We ran r²SCAN on Oᵢ–C_Si in alpha-quartz silicon dioxide (P3₂21) (remark: C_Si–O_i(-2) is lower with its parts further apart) and found that its metastable transition level ε(-/2-) measured from the VBM is 3.87 eV.

When V_Zn–Al_Ga in IGZO (InGaZnO₄) (P2/m) (alloy in an ordered configuration) is calculated with r²SCAN (remark: Al_Ga–v_Zn can rearrange into a lower defect), the metastable transition level ε(-/2-) measured from the VBM is 0.51 eV.